Simulation summary

When W9Re in R-3m, #166 is calculated with r²SCAN, the modulus of rigidity (G) is 164 GPa and the E-modulus is 420 GPa.